First-principles data

Ir2Co2PtAl5 [C2/m, #12] by DFT-PBEsol → unit cell volume 258.2 Å³, number of formula units Z 2, volume per atom 12.91 Å³
InAlSb2 [P-4m2, #115] by revPBE+D3(BJ) → unit cell volume 125.3 Å³, number of formula units Z 1, volume per atom 31.33 Å³
AgMg2GaSe4 [I-42m, #121] by DFT (LDA) → unit-cell volume (Z = 2) 389.9 Å³
löllingite-type RuAs2 by DFT-PBE → volume of the unit cell (6 atoms) 103.9 Å³
Ti2WAl3 [P2/m, #10] by AM05 → unit cell volume (6 atoms) 92.07 Å³, volume per atom 15.35 Å³
ZrPd2Zn [Pmma] by DFT-r2SCAN → cell volume (Z = 4) 257.1 Å³
Au4GeP10 [R3m, #160] by DFT-r2SCAN → cell volume V (hexagonal axes, Z = 3) 855.5 Å³
SiGe [P3m1, #156] by DFT-PBE → unit cell volume 131.6 Å³, number of formula units Z 3
WMoAl10 [P312, #149] by WC → unit cell volume (12 atoms) 182.1 Å³
CsCl-type ThBi by PET-MAD-S 1.6 (machine-learned potential) → unit cell volume (Z = 1) 61.30 Å³, volume per atom 30.65 Å³
K4NaAt5 [R-3m, #166] by DFT-PBEsol → cell volume (hexagonal axes) 1322 Å³, number of atoms in the cell 30
Mg6Rh2Pd [P-3m1, #164] by DFT-PBEsol → unit cell volume 149.2 Å³, number of formula units Z 1